Computed values

Cd2CaCs2Se4 (C2/m), -3% biaxial strain in the (010) plane by HSE06 => calculated smallest direct gap 2.381 eV
Zn3Pt2NiHf3 (P-62m) by r2SCAN => field gradient Vzz (Ni) 1.39 ×10²¹ V/m², field gradient's asymmetry (Ni) 0.00